Calculated properties

SnGa2GeP4 (Fmm2)
functional: rMS-RPBEl
unit cell volume: 694.0 Å³
number of atoms in the cell: 32
volume per atom: 21.69 Å³

Li2 Mg1 Se4 Sn1 (I4̄)
functional: r²SCAN+rVV10
unit cell volume (16 atoms): 406.4 Å³

PdSn2 (Fm-3m)
functional: DFT (r2SCAN)
unit cell volume: 273.1 Å³
number of formula units Z: 4

Sr2LaCu3O7 (Pmmm)
functional: DFT (r2SCAN)
unit cell volume: 168.7 Å³
number of formula units Z: 1
volume per atom: 12.98 Å³

CaYNiGa3 (Cm)
functional: DFT (r2SCAN)
unit cell volume: 232.4 Å³
number of atoms in the cell: 12
volume per atom: 19.37 Å³

As1 C2 Sn1 Ti4 (P6̄m2)
functional: DFT (r2SCAN)
unit cell volume (Z = 1): 112.6 Å³

Au2 Br1 I1 S2 (P1)
functional: HSE06+D3(BJ)
unit cell volume: 151.5 Å³
number of formula units Z: 1

Cs3BiCl6 (P21/c)
functional: r²SCAN+rVV10
unit cell volume (20 atoms): 757.4 Å³